First-principles data

According to DFT-PBEsol, In2GaAsP2 [I-4m2] has a minimum optical phonon frequency ω_min at the Γ point (imaginary modes negative) of 52.61 cm^-1.
According to hybrid DFT (HSE06), Bi_Sb in Hf2Sb [I4/mmm] (1-in-16 replacement) has a D(E) averaged from about 0.4 eV below to about 0.4 eV above EF of 0.560 states/eV per atom.
At the DFT-PBEsol level, In2Al5Sb7 [R3m] shows a V/N of 30.7 Å^3/atom.
At the r2SCAN+D4 level, CdSb4Te4 [P-3m1] shows a ρ of 6.53 g/cm3, a decomposition energy (negative if stable) of 32 meV/atom and an electronic density of states at the Fermi level N(EF) of 0.07 per eV per atom.
According to DFT (r2SCAN), Y6Ir5Cu [Immm] has a Re(ε) at 633 nm of -6.8 and an Im(ε) at 633 nm of 11.
According to r2SCAN+rVV10, InSb2Se [C2/m] has a ΔEf of -0.26 eV/atom.
According to DFT (r2SCAN), GdIn3 [Pm-3m] has a Re(ε) at 633 nm of -17 and an Im(ε) at 633 nm of 25.
At the r2SCAN+rVV10 level, BaGa2Te4 [I422] shows a ΔEf of -0.93 eV/atom.
At the r2SCAN with HSE06 band edges level, N_O in Bi2(SeO3)2(SeO4) [C2/c] (site (0.21, 0.4, 0.02), multiplicity 8, Wyckoff letter f) shows a ZPL energy for electron capture by the 0 charge state of 3.51 eV, a lattice reorganization energy λ (e⁻ capture, initial q = 0) of 1.23 eV, an average phonon energy for electron capture in charge state 0 of 43 meV, a lower bound on the electron–phonon coupling strength (Huang–Rhys S) for electron capture at defect charge 0 of 28.4, a classical ΔEb for nonradiative electron capture at charge 0 of 1.05 eV and a PL peak position for radiative electron capture by the 0 charge state of 2.28 eV.
At the DFT (r2SCAN) level, Sr2LaAl9 [R-3m] shows a small-sphere absorption in water over the 400–700 nm range of 12 μm²/μm³ and a small-sphere absorption in water over the 700–1350 nm range of 3.6 μm²/μm³.
According to r2SCAN+rVV10, Ba4OBr6 [P6_3mc] has a slope of ω(P) for the highest-energy phonon of 8.0 cm-1/GPa, a γi of the highest-frequency mode of 0.77, a lowest Grüneisen parameter among modes from 50 cm-1 upward of 0.3 and an incompressibility of 31 GPa.
At the DFT (r2SCAN) level, Nb3Cl7 [Cmce] shows a shortest Nb–Cl distance of 2.44 Å.